First-principles data

Q: What does PBEsol+DMFT give for Pd₃Co [R-3m, no. 166]?
A: The coefficient of the T-linear term in the electronic heat capacity is 99.92 mJ/(mol K²).